DFT results

formula  space group  system  theory  remark  result
tetragonal BaPt2S3  #92  p-type carriers  HSE06 with spin–orbit coupling  -  Seebeck coefficient at 300 K (doping 1e+18 per cm³) 520 μV/K; Seebeck coefficient at 300 K (doping 1e+19 per cm³) 324 μV/K; Seebeck coefficient at 300 K (doping 1e+20 per cm³) 151 μV/K; Seebeck coefficient at 300 K (doping 1e+21 per cm³) 75 μV/K
L10 PdZn  #123  -  r2SCAN  -  plasma energy 7.4 eV; root mean square Fermi speed 1.20 ×10⁶ m/s; coupling weighted logarithmic mean phonon energy 13 meV; coupling weighted root mean square phonon energy 16 meV; lambda times mean square phonon energy 44 meV²; phonon energy below which half of lambda lies 14 meV
tetragonal NiO2Y  #123  at the lattice parameters of LaNiO2  LDA  doubtful  net magnetic moment 0.00 μB per atom
BaCaGaF7  P2/c  -  r2SCAN  -  elastic constant (C11) 102 GPa; elastic constant (C12) 49.8 GPa; elastic constant (C13) 43.1 GPa; elastic constant (C22) 95.6 GPa; elastic constant (C23) 41.4 GPa; elastic constant (C33) 134 GPa